DFT results

r2SCAN+rVV10 predicts that trigonal MgCaSrCl6 in P-31c has an electron effective mass of 0.43 mₑ. optB86b-vdW gives orthorhombic CdZn2Se2Te in Cmc21 an electron effective mass of 0.07 mₑ. DFT (r2SCAN) gives orthorhombic Pu2Na2RbO7 in Cmcm an electron effective mass of 4.20 mₑ. PBEsol+D3(BJ) predicts that tetragonal Pb5Sn3O8 in I4mm has an electron effective mass of 0.33 mₑ. r2SCAN+U+rVV10 predicts that LiIn2VCl5 in Cmc21 has an electron effective mass of 0.57 mₑ. DFT (r2SCAN) gives orthorhombic InLa3S6 in P21212 an electron effective mass of 0.68 mₑ. r2SCAN+rVV10 gives triclinic C14H36Cd2Cl8N6 in P-1 an electron effective mass of 1.90 mₑ. r2SCAN, without spin-orbit coupling, over all directions predicts that ilmenite-type MgGeO3 has an electron effective mass of 0.37 mₑ. r2SCAN+rVV10 predicts that trigonal AlGeSe3 in P-31m has an electron effective mass of 0.18 mₑ. DFT (r2SCAN) gives monoclinic TiPO4F in C2/c an electron effective mass of 2.90 mₑ. r2SCAN+rVV10 gives monoclinic C4H10N2S in P21/c an electron effective mass of 5.20 mₑ. r2SCAN+rVV10 predicts that triclinic In2AlYF8 in P-1 (remark: doubtful) has an electron effective mass of 0.56 mₑ. r2SCAN+rVV10 predicts that trigonal K2RbBr3 in P-3m1 has an electron effective mass of 0.39 mₑ. DFT (r2SCAN) predicts that monoclinic Li2WO6Te in P21/c has an electron effective mass of 3.70 mₑ. DFT (r2SCAN) gives triclinic WTmO4Cl in P-1 an electron effective mass of 1.70 mₑ. DFT (r2SCAN) gives Rb2Mg(SeO4)2·6H2O in P21/c an electron effective mass of 0.63 mₑ.